crystal, space group, system, theory, remark, result
tetragonal thorium copper carbide Th2CuC2, No. 139, -, r2SCAN meta-GGA, -, room-temperature resistivity 32.4 μΩ cm
orthorhombic intermetallic TiZnGaAl, No. 47, -, r2SCAN meta-GGA, -, real permittivity ε′ at 633 nm 10; ε_2 at 633 nm 21
rhombohedral BrLuO, No. 166, -, r2SCAN+rVV10, -, average Bader charge of Lu 2.13 e; average Bader charge of O -1.43 e; average Bader charge of Br -0.70 e
Cs5CuO2Se, P4/mmm, -, r2SCAN+rVV10, -, elastic stiffness constant C11 40.6 GPa; elastic stiffness constant C12 9.6 GPa; elastic stiffness constant C13 16.7 GPa; elastic stiffness constant C33 45.2 GPa; elastic stiffness constant C44 5.8 GPa; elastic stiffness constant C66 6.0 GPa
rhombohedral zirconium tin carbide Zr5Sn2C3, No. 166, -, r2SCAN meta-GGA, -, nearest-neighbour bond length d(Zr–C) 2.27 angstrom; nearest-neighbour bond length d(Zr–Sn) 3.10 angstrom
cubic double perovskite Ba2LuO6Os, -, -, r2SCAN meta-GGA, -, formation energy relative to the convex hull 0.0 meV per atom; cohesive energy of the solid 6.14 eV atom⁻¹; mass density 8.55 g/cm³; spin-orbit-corrected formation energy per atom -2.783 eV atom⁻¹
orthorhombic intermetallic Sc2ZrGa, No. 51, -, r2SCAN meta-GGA, -, nearest-neighbour bond length d(Sc–Ga) 2.83 angstrom; nearest-neighbour bond length d(Sc–Zr) 3.07 angstrom
MoS2 on Sb2Te2Se, -, -, HSE06 with r2SCAN's spin-orbit shift, -, calculated E_g(Sb2Te2Se) 0.762 eV; calculated E_g(MoS2) 2.07 eV
monoclinic lanthanum tin fluoride LaSnF7, No. 14, -, r2SCAN meta-GGA, -, atomic volume 16.4 A^3/atom
tetragonal Ag2AlBSe4, No. 82, n-type conduction, r2SCAN + spin-orbit coupling, -, (S²σ/τ)_max at T = 900 K subject to abs(S) ≥ 100 μV/K 7.8 ×10¹⁰ W/(m K² s)
monoclinic BaCl8H2Mn, No. 12, -, r2SCAN+U+rVV10, -, 3p orbital population per Cl atom (occupied states) 5.4; mean energy of the filled chlorine 3p states measured from the valence band edge -2.03 eV
FeIr4Al5, P4/mmm, -, r2SCAN meta-GGA, -, average QTAIM atomic volume of Fe 17.7 Å^3; average QTAIM atomic volume of Ir 22.6 Å^3; average QTAIM atomic volume of Al 4.4 Å^3
rhombohedral intermetallic BaPdInSn, No. 160, -, r2SCAN meta-GGA, -, phonon-limited basal-plane resistivity at 300 K 30.21 μΩ cm; phonon-limited electrical resistivity ρ_c at 300 K 65.97 μΩ cm; λ_ep 0.546; conduction-electron mean free path at 300 K 6.401 nm
trigonal strontium calcium selenide SrCa2Se3, No. 164, interstitial H atom, r2SCAN+rVV10 with HSE06 band edges, -, "zero-phonon line for electron capture in charge state 0 1.79 eV; Franck–Condon shift for electron capture at charge 0 0.75 eV; ⟨ħω⟩ (e⁻ capture, initial q = 0) 28 meV; lower limit of the Huang-Rhys parameter for electron capture at q = 0 26.4; classical nonradiative multiphonon (NMP) barrier for electron capture in charge state 0 0.37 eV; photoluminescence peak energy for radiative recombination of a conduction-band electron with the defect in charge state 0 1.05 eV"
AlAs, -, "Cu migration by the interstitial mechanism, zinc-blende, charge +1", r2SCAN meta-GGA, -, 3D migration barrier 0.37 eV
monoclinic magnesium manganese bromide MgMn2Br6, No. 12, -, r2SCAN+U+rVV10, -, K/μ 1.83; longitudinal sound velocity v_L 2.98 km s⁻¹; shear-wave speed c_s 1.68 km s⁻¹; mean sound speed 1.87 km s⁻¹; Debye temperature (Θ_D) 186 K; minimum lattice contribution to the thermal conductivity 0.39 W m⁻¹ K⁻¹
CsRb3Gd4Te8, R-3m, -, DFT (PBEsol), -, reciprocal of the direction-averaged inverse hole effective mass 0.295 mₑ; Hill shear modulus 16.40 GPa; E_VRH 41.32 GPa; elastic constant C11 51.03 GPa; elastic constant C12 14.47 GPa; elastic constant C13 19.27 GPa
Cs3Sc2NpTe6, C2/m, 237Np Mössbauer spectrum, r2SCAN+rVV10, -, isomeric shift of Np referred to NpAl2 23 mm/s
SrLi4P2, R-3m, -, r2SCAN+D3(BJ), -, atomic volume 17.3 A^3/atom
cubic indium molybdenum selenide InMo4Se8, No. 216, -, r2SCAN meta-GGA, -, nearest-neighbour bond length d(Mo–Se) 2.47 angstrom; nearest-neighbour bond length d(In–Se) 2.54 angstrom
zinc-blende Si0.5Ge0.5, -, "B on the Si site complexed with Sn on the Ge site, ordered mixed crystal", HSE06 hybrid DFT, B_Si–Sn_Ge(-1) can rearrange into a lower defect; shallow levels aren't counted, only thermodynamically stable charge state -1 e
trigonal beryllium cadmium mercury selenide BeCdHgSe3, No. 156, (0001) in-plane biaxial strain of -0.5%, GLLB-SC, -, reciprocal of the direction-averaged inverse hole effective mass 0.232 mₑ
monoclinic cesium copper sulfide CsCu3S2, No. 12, -, r2SCAN meta-GGA, -, atomic volume 19.6 A^3/atom
tetragonal intermetallic PtPd2Cd, No. 123, -, PET-OMAD-S (machine-learned potential), without LO-TO splitting, highest optical phonon frequency at Γ 206 cm-1